GeO12Ta4 (I-4) | PET-OMAD, quasi-harmonic to first order, at constant pressure (on a structure that the potential relaxed and DFT didn't) | constant-pressure heat capacity at 300 K from a machine-learning potential: 318 J/(mol K)
InLiSc2 (Fm-3m) | a learned potential, quasi-harmonic to first order, at constant pressure, on a structure that the potential relaxed and DFT didn't | constant-pressure heat capacity at 300 K from a machine-learning potential: 93.2 J/(mol K)